Simulation summary

Within optB88-vdW, KPb₂Cl₅ (potassium lead chloride) in P2₁/c, No. 14 (remark: it relaxed far from the starting structure) is found to have a unit cell volume (32 atoms) of 878.7 Å³.
Within PET-OMAD-S (machine-learned potential), Nb₂Ru₃In in P4/mmm, No. 123 is found to have a unit cell volume (Z = 1) of 94.27 Å³ and a volume per atom of 15.71 Å³.
Within PET-OMat-S (machine-learned potential), CN in Pnnm, No. 58 is found to have a unit cell volume (Z = 4) of 50.24 Å³.
Within r²SCANh, NaLaVO₄ in P4/nmm, No. 129 is found to have a unit cell volume of 177.8 Å³, a number of atoms in the cell of 14 and a volume per atom of 12.70 Å³.
Hf₃SiC in Pm3̄m, No. 221 was studied in r2SCAN, where its unit cell volume (Z = 1) equals 85.32 Å³.
Within r2SCAN, Sc₅NbN₄ in C2/m, No. 12 is found to have a unit cell volume (Z = 2) of 273.4 Å³.
Within r2SCAN, La₂Ni₄GaSi₃ in P4mm, No. 99 is found to have a unit cell volume of 166.4 Å³ and a number of formula units Z of 1.
Within MACE-MPA-0 (machine-learned potential), MnFe2Sn3 in Cmmm is found to have a unit cell volume of 219.1 Å³ and a number of formula units Z of 2.
CaPbTe₂ in P4/mmm, No. 123 was studied in MS-PBEl, where its unit cell volume (Z = 1) equals 136.5 Å³.
Within MACE-MPA-0 (machine-learned potential), AgCu4NiSn2 in Pm is found to have a unit cell volume (Z = 1) of 119.6 Å³.
Within r²SCAN+U, Ba₃Fe₂O₇ in Cmce, No. 64 is found to have a unit cell volume (Z = 4) of 676.3 Å³.
MnAg₂Au₆Cu₂ in C2/m, No. 12 was studied in MACE-MPA-0 (machine-learned potential), where its unit cell volume equals 369.3 Å³ and its number of formula units Z equals 2.
Within r2SCAN, TaP in I41md is found to have a unit cell volume of 125.8 Å³, a number of atoms in the cell of 8 and a volume per atom of 15.73 Å³.
Within r2SCAN, TiVMn in Imma, No. 74 is found to have a unit cell volume (Z = 4) of 172.6 Å³.
CuTa4S8 in P-1 was studied in r²SCAN+rVV10, where its unit cell volume (Z = 2) equals 481.0 Å³.
Within r²SCAN+rVV10, Th₂NCl₂ in P3̄m1, No. 164 is found to have a unit cell volume (Z = 1) of 115.1 Å³.
Within SevenNet-0 (machine-learned potential), Zr₂PtGe₂ in C2/m, No. 12 is found to have a unit cell volume (20 atoms) of 369.9 Å³.
Li₂Co₃VO₈ in R3̄m, No. 166 was studied in PBEsol, where its unit cell volume (hexagonal axes, Z = 3) equals 378.4 Å³ and its volume per atom equals 9.010 Å³.
Within HSE06, Zr₄AlAsN₂ in P6̄m2, No. 187 is found to have a unit cell volume of 127.8 Å³, a number of formula units Z of 1 and a volume per atom of 15.97 Å³.
Within PBEsol, LiH (lithium hydride) in P6₃/mmc, No. 194 (remark: doubtful) is found to have a unit cell volume (Z = 2) of 36.48 Å³ and a volume per atom of 9.121 Å³.
Within PET-OMAD-S (machine-learned potential), AuZn2 in Fm-3m is found to have a unit cell volume (Z = 4) of 215.1 Å³.
Nb₄AlTe₈ in F4̄3m, No. 216 was studied in PET-OMAD-S (machine-learned potential), where its unit cell volume equals 1361 Å³ and its number of atoms in the cell equals 52.
Ta₃CrFe₃Ni₉ in P6̄m2, No. 187 was studied in PBE, where its unit cell volume (Z = 1) equals 192.8 Å³ and its volume per atom equals 12.05 Å³.
Mo₃SSe₃Te₂ in Cm, No. 8 was studied in MACE-MPA-0+D3(BJ) (machine-learned potential), where its unit cell volume (18 atoms) equals 387.4 Å³.
Within TPSS, YNiAs in P6₃/mmc, No. 194 is found to have a unit cell volume (Z = 2) of 108.2 Å³ and a volume per atom of 18.03 Å³.
Ni₂CuGa in I4/mmm, No. 139 was studied in PET-OMat-S (machine-learned potential), where its unit cell volume equals 93.51 Å³ and its number of atoms in the cell equals 8.
SnZn₄O₅ in Imm2, No. 44 was studied in PBEsol, where its unit cell volume equals 259.5 Å³ and its number of atoms in the cell equals 20.
Sc4Cu3Ag in Im-3m was studied in PET-OMAD-S (machine-learned potential), where its unit cell volume (16 atoms) equals 276.6 Å³.
Within PBEsol, K2Ag2TiS4 in P1 is found to have a unit cell volume of 434.5 Å³, a number of atoms in the cell of 18 and a volume per atom of 24.14 Å³.
Within MACE-MPA-0 (machine-learned potential), Mn₂CuCoSe₄ in P4̄2m, No. 111 is found to have a unit cell volume (8 atoms) of 183.0 Å³ and a volume per atom of 22.88 Å³.
Within r²SCAN+D3(BJ), Cd3Te2Cl2 in I213 is found to have a unit cell volume of 800.0 Å³, a number of atoms in the cell of 28 and a volume per atom of 28.57 Å³.
Within r²SCAN+rVV10, LiMg2GaTe4 in Pmn21 is found to have a unit cell volume of 505.8 Å³, a number of atoms in the cell of 16 and a volume per atom of 31.61 Å³.